First-principles data

Q: What does r²SCANh give for argutite (germania)?
A: The conventional cell volume (Z = 2) is 55.20 Å³.

Q: What does LDA give for Na4Br3Cl in Pm-3m?
A: The conventional cell volume is 189.7 Å³ and the number of formula units Z is 1.

Task: estimate the SevenNet-l3i5 (machine-learned potential) result for SrMnRhGe2 in I-4m2.
Answer: conventional cell volume (Z = 2) 197.0 Å³

Task: estimate the PBEsol result for HfTaTi2Si4 in Pmmm.
Answer: conventional cell volume 121.7 Å³, number of atoms in the cell 8 and volume per atom 15.21 Å³

Q: What does r²SCAN+rVV10 give for TaNbO2Cl4 in C2?
A: The conventional cell volume is 639.4 Å³, the number of atoms in the cell is 32 and the volume per atom is 19.98 Å³.

Task: estimate the HSE06 result for LiNO2 in Amm2 (remark: doubtful: it relaxed to a cell whose proportions differ from the given one's by over 8%).
Answer: conventional cell volume 104.4 Å³, number of formula units Z 2 and volume per atom 13.05 Å³

Q: What does r²SCAN+U give for neodymium ferroborate in R32?
A: The conventional cell volume (hexagonal axes) is 612.0 Å³ and the number of atoms in the cell is 60.

Task: estimate the PBEsol+D3(BJ) result for GeSiN2O in Cm.
Answer: conventional cell volume 248.6 Å³ and number of formula units Z 4